Calculated properties

| Compound | Space group | System | Theory | Remark | Result | measured |
|---|---|---|---|---|---|---|
| monoclinic lanthanum yttrium lutetium oxide La3YLu4O12 | Pm, #6 | - | r2SCAN meta-GGA | doubtful: it includes the strain energy of another functional's geometry | energy of formation -3.83 eV per atom | - |
| tetragonal In2Cu2PtIrTi2 | P-4m2, #115 | - | r2SCAN meta-GGA | - | field gradient Vzz (Ti) -0.99 ×10²¹ V/m²; field gradient's asymmetry (Ti) 0.96; quadrupole coupling size (Ti) 5.94 MHz; highest NQR line (Ti) 1.15 MHz; field gradient Vzz (In) -1.45 ×10²¹ V/m²; field gradient's asymmetry (In) 0.93 | - |
| Zr2AuIn | P4/mmm | - | r2SCAN meta-GGA | - | field gradient Vzz (Zr) 2.95 ×10²¹ V/m²; field gradient's asymmetry (Zr) 0.00; quadrupole coupling size (Zr) 12.6 MHz; highest NQR line (Zr) 3.77 MHz; field gradient Vzz (In) -14.3 ×10²¹ V/m²; field gradient's asymmetry (In) 0.00 | - |
| tetragonal GaMnIr2 intermetallic | P4/mmm, #123 | - | GGA-PBEsol | - | longitudinal speed of sound in a polycrystal 4.905 km/s; transverse speed of sound in a polycrystal 2.374 km/s; elastic Debye temperature 332.9 K | - |
| tetragonal strontium magnesium hydride SrMg2H6 | P4/mmm, #123 | neutral H vacancy defect (site 1 of 3), 72-site supercell | mBJ | - | calculated widest gap near the Fermi level 2.404 eV; calculated gap between filled and empty levels 2.045 eV | - |
| cubic Ag7Al intermetallic | Fm-3m, #225 | - | GFN1-xTB (tight binding) | - | lowest optical phonon at the zone centre (negative if imaginary) 53.49 cm⁻¹ | - |
| rock-salt magnesium monosulfide | - | - | GW (G₀W₀@PBE) | - | calculated smallest direct gap 5.196 eV | - |
| monoclinic rubidium potassium silver arsenide RbKAgAs | P2_1/m, #11 | - | HSE06 hybrid DFT | - | mean distance from As to its 2 nearest neighbours 2.548 Å | - |
| monoclinic thallium barium tin selenide Tl2BaSn2Se4 | C2/m, #12 | - | r2SCAN+rVV10 | - | electrons per atom (filled shells, Tl 6s) 1.9; band centre from the valence band top (filled shells, Tl 6s) -5.58 eV; electrons per atom (filled shells, Tl 6p) 1.0; electrons per atom (filled shells, Ba 5p) 6.0; band centre from the valence band top (filled shells, Ba 5p) -13.52 eV; electrons per atom (filled shells, Sn 5s) 1.6 | - |
| tetragonal cadmium oxyorthosilicate | P4/nmm, #129 | Li-for-Cd substitution, 4d position, fractional coordinates 0, 0, 0 | HSE06 hybrid DFT | further charges may be stable | transition level above valence band (0/-1) 0.80 eV; transition level below conduction band (0/-1) 1.72 eV | - |
| orthorhombic hafnium niobium germanide HfNb2Ge | Cmcm, #63 | - | r2SCAN meta-GGA | - | colour CIELAB (L*) 79; colour CIELAB (a*) 1; colour CIELAB (b*) 5; colour CIELAB (C*) 5 | - |
| SrHgO2 | R-3m | - | HSE06 hybrid DFT | - | calculated least direct gap 4.23 eV; calculated band gap with spin-orbit coupling 3.96 eV; calculated least direct gap with spin-orbit coupling 4.17 eV | - |
| orthorhombic iron hafnium fluoride FeHfF6 | Immm, #71 | - | r2SCAN+U | has imaginary modes; without LO-TO splitting | top optical phonon 665 cm⁻¹ | - |
| rhombohedral scandium lead tin oxide Sc2PbSnO6 | R3, #146 | ε_biax = +3% in the (0001) plane, all other strains zero | r2SCAN meta-GGA | - | lowest optical phonon at the zone centre (negative if imaginary) 68.08 cm⁻¹ | - |
| tetragonal Sr2NiPd3Ga4 intermetallic | P-4m2, #115 | - | r2SCAN meta-GGA | - | quadrupole coupling size (Ni) 4.27 MHz; highest NQR line (Ni) 2.14 MHz | - |
| cubic GaAs(100) grown on rhombohedral CaCN2(01-12) | - | - | r2SCAN+rVV10 with HSE06 band edges | - | valence offset (film less substrate) 2.20 eV; conduction offset (film less substrate) -1.35 eV | - |
| monoclinic silver platinum selenide AgPt2Se4 | P2/m, #10 | - | r2SCAN meta-GGA | - | elastic constant (C11) 119 GPa; elastic constant (C12) 52.8 GPa; elastic constant (C13) 54.9 GPa; elastic constant (C22) 125 GPa; elastic constant (C23) 54.3 GPa; elastic constant (C33) 115 GPa | - |
| monoclinic potassium uranium oxide K5UO5 | C2/m, #12 | - | r2SCAN+U shifted to the HSE06 gap | - | refractive index at 589 nm (along b) 1.75; refractive index at 589 nm (along a) 1.78; refractive index at 589 nm (perpendicular to the ab plane) 1.80 | - |
| InAlTeS | P3m1 | - | optB86b-vdW | - | density 4.37 g/cm³; energy above competing phases 257 meV/atom; states at Fermi level 0.25 per eV per atom | - |
| Mg2Ir5GeB2 | P4/mbm | - | r2SCAN meta-GGA | - | energy of formation -0.55 eV per atom | - |
| hexagonal lead monoselenide | P6_3/mmc, #194 | (10-10)-oriented surface, 10.9 Å thin film | HSE06 hybrid DFT | - | surface electron affinity 4.18 eV | PbSe (Fm-3m): surface electron affinity 4.2 eV |
| monoclinic lead diiodate | P2_1/c, #14 | - | r2SCAN meta-GGA | - | energy above hull 0.0 meV/atom; cohesive energy 3.09 eV/atom; density 6.29 g/cm³; formation energy with spin-orbit coupling -0.545 eV/atom | Pb(IO3)2 (orthorhombic, Pbcn): density 6.5 g/cm³ (298 K); Pb(IO3)2 (phase not stated): formation enthalpy -489 kJ/mol |
| Heusler HfRu2Sn | Fm-3m | - | SCAN | - | density of states within about 0.2 eV of the Fermi level 0.084 states/eV per atom | - |
| tetragonal yttrium zirconium nitride YZrN2 | P4/mmm, #123 | Ti-for-Y substitution, sublattice concentration 1/8 | r2SCAN+SOC | - | density of states within about 0.4 eV of the Fermi level 0.256 states/eV per atom | - |
| triclinic C11H9N5OS | P-1, #2 | - | r2SCAN+rVV10 | - | nearest neighbours (H–N) 1.05 Å; nearest neighbours (C–H) 1.08 Å; nearest neighbours (C–N) 1.29 Å; nearest neighbours (N–N) 1.31 Å; nearest neighbours (C–O) 1.36 Å; nearest neighbours (C–C) 1.38 Å | - |
| tetragonal cesium rubidium telluride CsRbTe | P4/nmm, #129 | (001)-plane biaxial strain: +3% | DD-RSH-CAM | - | calculated smallest direct gap 3.701 eV | - |
| CuPt-ordered GaInP2 | R3m, #160 | Mg-for-In substitution | DD-RSH-CAM | - | transition level above valence band (0/-1) 0.04 eV; transition level below conduction band (0/-1) 1.52 eV | - |
| SrMgPdAg | R3m | - | HISS+SOC | - | calculated band gap 0.00 eV | - |
| monoclinic FeLi2P2O7 | C2/c, #15 | - | r2SCAN+U | - | energy of formation -2.42 eV per atom | - |
| triclinic rubidium lithium mercury fluoride RbLiHg2F8 | P-1, #2 | - | r2SCAN shifted to the HSE06 gap | - | calculated onset above band gap 0.14 eV; onset of direct absorption at 10 per μm 2.36 eV; direct absorption at 589 nm 0.00 per μm; efficiency of an ideal solar cell 0.5 μm thick by direct absorption 5.4 % | - |
| CdSbCl | P21/m | - | PET-OMAD-S+D3(BJ) (machine-learned potential) | doubtful: this method may have relaxed the cell to another structure than the given one | bulk modulus 34 GPa | - |
| tetragonal Cs3HF2 | I4/mmm, #139 | - | r2SCAN+rVV10 | - | electrons per atom (filled shells, Cs 5p) 5.9; band centre from the valence band top (filled shells, Cs 5p) -8.34 eV; electrons per atom (filled shells, H 1s) 1.6; band centre from the valence band top (filled shells, H 1s) -0.63 eV; electrons per atom (filled shells, F 2p) 5.8; band centre from the valence band top (filled shells, F 2p) -3.45 eV | - |